Computed values

Sb1 Ta5 (#10)
functional: MS-B86bl
unit-cell volume: 109.2 Å³
number of atoms in the cell: 6

In2PSb (C2/m)
functional: BEEF-vdW
unit cell volume: 205.4 Å³
number of formula units Z: 2

ordered Sn0.5Ge0.25Si0.25 (#25)
functional: PET-OMat-S (machine-learned potential)
unit-cell volume (4 atoms): 115.4 Å³
volume per atom: 28.84 Å³

Au1 Ni2 Zr5 (#115)
functional: DFT (PBEsol)
cell volume V: 144.5 Å³
number of atoms in the cell: 8
volume per atom: 18.06 Å³

Al3 B8 Fe7 (#191)
functional: r2SCAN meta-GGA
cell volume: 154.4 Å³
number of formula units Z: 1

Cl2 F4 Na2 Pt1 (#12)
functional: r2SCAN meta-GGA
unit cell volume (Z = 2): 359.5 Å³

O2 Sn1 (#180)
functional: SevenNet-0 (machine-learned potential)
unit cell volume (9 atoms): 210.4 Å³

Hf1 Re1 S8 Sn2 (#12)
functional: r²SCAN+D3(BJ)
unit cell volume: 537.0 Å³
number of atoms in the cell: 24

C2 La6 Sb1 Sn1 (#225)
functional: DFT (PBEsol)
volume of the conventional unit cell (40 atoms): 1080 Å³
volume per atom: 27.00 Å³

La1 N1 Rh2 Si2 (#139)
functional: MACE-MPA-0 (machine-learned potential)
conventional cell volume (Z = 2): 189.5 Å³

Cd4S3Te (R3m)
functional: Stillinger-Weber (force field)
cell volume V (hexagonal axes): 645.1 Å³
number of formula units Z: 3

cubic SrSnO3
functional: rigid-ion Morse (force field)
conventional cell volume (5 atoms): 67.32 Å³

Hf1 P1 (#194)
functional: r²SCAN+rVV10
conventional cell volume: 73.00 Å³
number of atoms in the cell: 4

Mn2Pd5In (Pbam)
functional: r2SCAN meta-GGA
cell volume V: 247.8 Å³
number of atoms in the cell: 16

Cd4 S1 Se1 Te2 (#25)
functional: DFT (PBE)
unit cell volume: 255.2 Å³
number of formula units Z: 1

Ti2GaAl (Pmm2)
functional: PET-OMat-S (machine-learned potential)
cell volume V: 191.9 Å³
number of atoms in the cell: 12